r²SCAN predicts that monoclinic GaAl2CrS6 (C2/c) has a phonon entropy at 50 K of 16 J/(mol K), a phonon entropy at 100 K of 64 J/(mol K), a phonon entropy at 200 K of 166 J/(mol K), a phonon entropy at 298 K of 247 J/(mol K), a phonon entropy at 600 K of 407 J/(mol K) and a phonon entropy at 1000 K of 532 J/(mol K).
r²SCAN gives orthorhombic LaFe2Ga3 (Cmcm) an E_hull of 114 meV per atom, an E_coh of 4.00 eV/atom, a DOS at E_F of 0.48 per eV per atom, a bare electronic specific heat coefficient γ of 6.84 mJ/(mol K²) and a volumetric mass density of 7.17 g/cm3.
r²SCAN predicts that rhombohedral Au2In3Sn (R3m) has an E_hull of 6 meV per atom, an E_coh of 3.14 eV/atom, a DOS at E_F of 0.34 per eV per atom, a bare electronic specific heat coefficient γ of 4.86 mJ/(mol K²), a volumetric mass density of 9.83 g/cm3 and a formation energy with SOC of -0.267 eV/atom.
r²SCAN predicts that tetragonal Y2FeCoSi2 (P-4m2) has an E_hull of 44 meV per atom, an E_coh of 5.12 eV/atom, a DOS at E_F of 0.52 per eV per atom, a bare electronic specific heat coefficient γ of 7.32 mJ/(mol K²) and a volumetric mass density of 5.47 g/cm3.
PBEsol+DMFT predicts that tetragonal LaNi2Si2 (I4/mmm) has a Sommerfeld constant of 8.560 mJ/(mol K²).
r2SCAN+rVV10 gives Ca6Sn2NSe (Fm-3m) an E_hull of 76 meV per atom, an E_coh of 3.91 eV/atom, a DOS at E_F of 0.58 per eV per atom, a bare electronic specific heat coefficient γ of 13.6 mJ/(mol K²), a volumetric mass density of 3.52 g/cm3 and a formation energy with SOC of -1.140 eV/atom.
PBEsol+DMFT predicts that Ir2NiO6 (P42/mnm) has a Sommerfeld constant of 23.355 mJ/(mol K²).
PBEsol+DMFT predicts that hexagonal Ni6ZnSn (P-6m2) has a Sommerfeld constant of 51.960 mJ/(mol K²).
r²SCAN predicts that orthorhombic RhPd2Al4 (Cmmm) has an E_hull of 56 meV per atom, an E_coh of 4.85 eV/atom, a DOS at E_F of 0.28 per eV per atom, a bare electronic specific heat coefficient γ of 4.69 mJ/(mol K²) and a volumetric mass density of 6.62 g/cm3.
r²SCAN predicts that tetragonal CaY4 (I4/m) has an E_hull of 119 meV per atom, an E_coh of 3.59 eV/atom, a DOS at E_F of 0.88 per eV per atom, a bare electronic specific heat coefficient γ of 10.35 mJ/(mol K²) and a volumetric mass density of 3.75 g/cm3.
r²SCAN predicts that tetragonal CaZn2Ge2 (P4/nmm) has an E_hull of 17 meV per atom, an E_coh of 2.93 eV/atom, a DOS at E_F of 0.20 per eV per atom, a bare electronic specific heat coefficient γ of 2.40 mJ/(mol K²) and a volumetric mass density of 5.49 g/cm3.
r2SCAN+rVV10 predicts that orthorhombic TlRhUSe3 (Cmcm) has an E_hull of 51 meV per atom, an E_coh of 4.64 eV/atom, a DOS at E_F of 0.35 per eV per atom, a bare electronic specific heat coefficient γ of 4.92 mJ/(mol K²), a volumetric mass density of 8.81 g/cm3 and a formation energy with SOC of -0.909 eV/atom.